hexagonal Mg-Pt-Sn compound Mg2PtSn [P6_3/mmc] / HSE06 / volume of the unit cell 155.4 Å³ / number of formula units Z 2
orthorhombic indium iridium oxide (InIrO4) [Cmmm] / r2SCAN / volume of the unit cell 142.7 Å³ / number of formula units Z 2 / volume per atom 11.89 Å³
BeSe [P63/mmc] / rev-vdW-DF2 / volume of the unit cell 59.26 Å³ / number of atoms in the cell 4 / volume per atom 14.82 Å³
monoclinic KC2N2Br [C2/m] / r2SCAN / volume of the unit cell 280.2 Å³ / number of formula units Z 2
tetragonal strontium platinum gold antimonide (Sr2Pt3AuSb4) [P-4m2] / r2SCAN / volume of the unit cell (Z = 1) 238.7 Å³
hexagonal Mg-Cd compound Mg3Cd [P6_3/mmc] / r2SCAN / volume of the unit cell (8 atoms) 170.8 Å³
orthorhombic Mg-Pt-Pd-Au compound MgPtPdAu [Pmmm] / rMS-RPBEl / volume of the unit cell (Z = 1) 62.58 Å³
tetragonal Nb-Cu-Al compound NbCuAl [P4/nmm] / r2SCAN / volume of the unit cell 91.98 Å³ / number of atoms in the cell 6